Computed values

YMg2 Laves phase
functional: r²SCAN
unit cell volume (12 atoms): 312.8 Å³

2H-aluminium nitride
functional: GGA-PBE
unit cell volume (Z = 2): 42.82 Å³

strontium zinc fluoride SrZn2F6 (P-31m, #162)
functional: GGA-PBEsol
unit cell volume: 126.9 Å³
number of formula units Z: 1

strontium zirconium oxide Sr2ZrO4 (Pbam, #55)
functional: r²SCAN
unit cell volume (Z = 2): 209.7 Å³
volume per atom: 14.98 Å³

iron hydride Fe6H (C2/m, #12)
functional: r²SCAN
unit cell volume (Z = 4): 291.2 Å³
volume per atom: 10.40 Å³

sodium iron iridium arsenide Na3Fe2IrAs3 (Pmmn, #59)
functional: r²SCAN
unit cell volume: 335.0 Å³
number of formula units Z: 2
volume per atom: 18.61 Å³

calcium tungsten fluoride CaWF6 (Fm-3m, #225)
functional: PET-OMat-S (machine-learned potential)
unit cell volume (32 atoms): 629.5 Å³

palladium silver sulfide Pd2AgS3 (P-3m1, #164)
functional: GGA-PBEsol
unit cell volume: 211.3 Å³
number of atoms in the cell: 12